Calculated properties

Crystal & Space group & Theory & Volume of the conventional unit cell (Z = 2) [Å³] & Volume per atom [Å³] \\
\hline
CaLaGa2 & Amm2 & r²SCAN & 218.2 & 27.28 \\